DFT results

r²SCAN+rVV10 with HSE06 band edges predicts that N replacing Se in AgZnInSe3 in Cm (Wyckoff 2a (0.18, 0, 0.94), at the chemical potential limit that most favors the defect) has a formation energy with Fermi level at valence band top (charge 0) of 3.15 eV and a formation energy with Fermi level at valence band top (charge -1) of 3.26 eV. r²SCAN with HSE06 band edges predicts that O replacing N in ordered Ga0.25Al0.75N in Cm (Wyckoff 2a (0.44, 0, 0.76), at the chemical potential limit that most favors the defect) has a formation energy with Fermi level at valence band top (charge +1) of -2.01 eV and a formation energy with Fermi level at valence band top (charge -1) of 6.79 eV. r²SCAN with HSE06 band edges predicts that Mg on Zn's site in MgHgZn2S4 in I-42m (in the growth that favours it most) has a formation energy with Fermi level at valence band top (charge +2) of 0.61 eV and a formation energy with Fermi level at valence band top (charge 0) of 0.01 eV. r²SCAN+rVV10 with HSE06 band edges predicts that Ba replacing Cs in CsNaTe in P4/nmm (in the growth regime where the defect forms most readily) has a formation energy with Fermi level at valence band top (charge +1) of -1.67 eV and a formation energy with Fermi level at valence band top (charge 0) of 1.17 eV. r²SCAN with HSE06 band edges predicts that Mg replacing Sc in Sr6ScAl(BO3)6 in R-3 (in the growth regime where the defect forms most readily) (remark: further charges may be stable) has a formation energy with Fermi level at valence band top (charge +1) of 1.03 eV, a formation energy with Fermi level at valence band top (charge 0) of 0.71 eV and a formation energy with Fermi level at valence band top (charge -1) of 2.25 eV. r²SCAN+rVV10 with HSE06 band edges gives La replacing Ba in BaGa2Se4 in Cccm (in the growth regime where the defect forms most readily) (remark: further charges may be stable) a formation energy with Fermi level at valence band top (charge +1) of -1.45 eV. r²SCAN with HSE06 band edges gives Mg on Cu's site in CuCdGaS3 in Cm (in the growth that favours it most) a formation energy with Fermi level at valence band top (charge +1) of -0.58 eV and a formation energy with Fermi level at valence band top (charge 0) of 0.82 eV. r²SCAN with HSE06 band edges predicts that a N antisite on the B site in Ba4B2ON4 in Cmce (in the growth regime where the defect forms most readily) (remark: further charges may be stable) has a formation energy with Fermi level at valence band top (charge +2) of -2.02 eV, a formation energy with Fermi level at valence band top (charge +1) of -0.32 eV, a formation energy with Fermi level at valence band top (charge 0) of 1.44 eV, a formation energy with Fermi level at valence band top (charge -1) of 4.63 eV and a formation energy with Fermi level at valence band top (charge -2) of 7.95 eV. r²SCAN with HSE06 band edges gives Zn replacing Cu in Cu2MgSiSe3S in Cm (in the growth regime where the defect forms most readily) (remark: further charges may be stable) a formation energy with Fermi level at valence band top (charge +1) of -0.26 eV and a formation energy with Fermi level at valence band top (charge -1) of 4.27 eV. r²SCAN+rVV10 with HSE06 band edges gives N replacing Se in BaAgScSe3 in P2_1/m (Wyck. 2e, frac. coords 0.54 0.25 0.36, defect's lowest-energy growth limit) a formation energy with Fermi level at valence band top (charge +1) of 3.65 eV, a formation energy with Fermi level at valence band top (charge 0) of 2.93 eV and a formation energy with Fermi level at valence band top (charge -1) of 2.96 eV. r²SCAN with HSE06 band edges predicts that Mg on Ga's site in CdGa4P4S in R3m (site 3a at 0 0 0.59, in the growth that favours it most) has a formation energy with Fermi level at valence band top (charge 0) of 1.59 eV and a formation energy with Fermi level at valence band top (charge -1) of 1.65 eV. r²SCAN with HSE06 band edges gives P replacing Si in SrSnSi3O9 in P-6c2 (in the growth regime where the defect forms most readily) a formation energy with Fermi level at valence band top (charge +1) of -2.45 eV and a formation energy with Fermi level at valence band top (charge -1) of 7.40 eV. r²SCAN with HSE06 band edges predicts that interstitial S in CaGa2S4 in Fddd (in the growth that favours it most) has a formation energy with Fermi level at valence band top (charge +2) of -0.53 eV, a formation energy with Fermi level at valence band top (charge +1) of 0.48 eV, a formation energy with Fermi level at valence band top (charge 0) of 1.09 eV, a formation energy with Fermi level at valence band top (charge -1) of 3.93 eV and a formation energy with Fermi level at valence band top (charge -2) of 5.71 eV. r²SCAN with HSE06 band edges predicts that C replacing As in chalcopyrite magnesium germanium arsenide (in the growth regime where the defect forms most readily) has a formation energy with Fermi level at valence band top (charge +1) of 3.88 eV, a formation energy with Fermi level at valence band top (charge 0) of 3.12 eV and a formation energy with Fermi level at valence band top (charge -1) of 3.15 eV. r²SCAN with HSE06 band edges predicts that Sc vacancy in AgScS2 in P-3m1 (in the growth that favours it most) has a formation energy with Fermi level at valence band top (charge +3) of 2.33 eV, a formation energy with Fermi level at valence band top (charge +1) of 2.19 eV, a formation energy with Fermi level at valence band top (charge 0) of 2.95 eV, a formation energy with Fermi level at valence band top (charge -1) of 3.04 eV, a formation energy with Fermi level at valence band top (charge -2) of 3.15 eV and a formation energy with Fermi level at valence band top (charge -3) of 3.28 eV. r²SCAN with HSE06 band edges predicts that an Au-site vacancy in BaAu2P4 in Fddd (in the growth regime where the defect forms most readily) has a formation energy with Fermi level at valence band top (charge 0) of 1.03 eV and a formation energy with Fermi level at valence band top (charge -1) of 1.11 eV.